| formula | space group | functional | remark | net magnetic moment [μB/formula unit] |
|---|---|---|---|---|
| HfPtVTe6 | P3m1, #156 | LDA | another spin order may be lower | 1.40 |
| La2RuGaO6 | I4/m, #87 | PBEsol | another spin order may be lower | 1.0 |
| Cs2MoLiF6 | Fm-3m, #225 | PBE | other calculations of this phase find no net moment | 3.0 |
| Rh4As3Te2 | R3m | r2SCAN | - | 0.00 |